Simulation summary

Formula & Space group & Theory & Result \\
\hline
TiNi2In5 & I4/mmm & DFT (r2SCAN) & indium 5p occupation number per atom 2.2; occupied In 5p band centre relative to E$_F$ -3.92 eV \\
Sc$_4$Nb$_2$In$_3$N$_3$ & No. 15 & DFT (r2SCAN) & scandium 3d occupation number per atom 1.7; occupied Sc 3d band centre relative to E$_F$ -2.65 eV; niobium 4d occupation number per atom 3.9; occupied Nb 4d band centre relative to E$_F$ -2.73 eV; indium 5s occupation number per atom 1.2; occupied In 5s band centre relative to E$_F$ -5.58 eV \\
Ag2BiAlSe4 & Pmn21 & r2SCAN+rVV10 & silver 4d occupation number per atom 9.9; centre of gravity of the occupied Ag 4d states with respect to the top of the valence band -3.16 eV; bismuth 6s occupation number per atom 1.9; centre of gravity of the occupied Bi 6s states with respect to the top of the valence band -10.72 eV; bismuth 6p occupation number per atom 2.3; aluminum 3p occupation number per atom 1.7 \\
CsWAsO6 & No. 46 & DFT (r2SCAN) & arsenic 4p occupation number per atom 1.1; centre of gravity of the occupied As 4p states with respect to the top of the valence band -6.00 eV; oxygen 2p occupation number per atom 4.9; centre of gravity of the occupied O 2p states with respect to the top of the valence band -2.71 eV \\
BaSrPbMn$_2$Al$_9$O$_{20}$ & No. 1 & r2SCAN+U & manganese 3d occupation number per atom 4.8; centre of gravity of the occupied Mn 3d states with respect to the top of the valence band -4.13 eV; aluminum 3p occupation number per atom 0.7; centre of gravity of the occupied Al 3p states with respect to the top of the valence band -4.37 eV; oxygen 2p occupation number per atom 5.2; centre of gravity of the occupied O 2p states with respect to the top of the valence band -3.34 eV \\
Li$_5$Rh$_3$O$_8$ & No. 2 & DFT (r2SCAN) & rhodium 4d occupation number per atom 7.1; centre of gravity of the occupied Rh 4d states with respect to the top of the valence band -3.03 eV; oxygen 2p occupation number per atom 5.0; centre of gravity of the occupied O 2p states with respect to the top of the valence band -3.90 eV \\
Ta$_3$Al & No. 223 & DFT (r2SCAN) & tantalum 5d occupation number per atom 4.0; occupied Ta 5d band centre relative to E$_F$ -1.96 eV; aluminum 3p occupation number per atom 2.4; occupied Al 3p band centre relative to E$_F$ -2.84 eV \\
Ca$_2$Mg$_2$Zn$_{15}$ & No. 166 & DFT (r2SCAN) & zinc 3d occupation number per atom 10; occupied Zn 3d band centre relative to E$_F$ -7.71 eV \\
RbHg(OCN)$_3$ & No. 62 & DFT (r2SCAN) & oxygen 2p occupation number per atom 4.6; centre of gravity of the occupied O 2p states with respect to the top of the valence band -4.35 eV; nitrogen 2p occupation number per atom 4.0; centre of gravity of the occupied N 2p states with respect to the top of the valence band -2.78 eV \\
RbPbPaS4 & Imma & r2SCAN+rVV10 & protactinium 5f occupation number per atom 1.7; centre of gravity of the occupied Pa 5f states with respect to the top of the valence band -1.47 eV; sulfur 3p occupation number per atom 4.5; centre of gravity of the occupied S 3p states with respect to the top of the valence band -2.02 eV \\
Sr$_2$P$_3$ & No. 14 & r2SCAN+rVV10 & phosphorus 3p occupation number per atom 4.1; centre of gravity of the occupied P 3p states with respect to the top of the valence band -2.47 eV \\
SrLaAuSeS$_2$ & No. 63 & r2SCAN+rVV10 & lanthanum 5d occupation number per atom 1.9; lanthanum 4f occupation number per atom 0.2; centre of gravity of the occupied La 4f states with respect to the top of the valence band -1.38 eV; gold 5d occupation number per atom 9.6; centre of gravity of the occupied Au 5d states with respect to the top of the valence band -3.71 eV; selenium 4p occupation number per atom 4.9 \\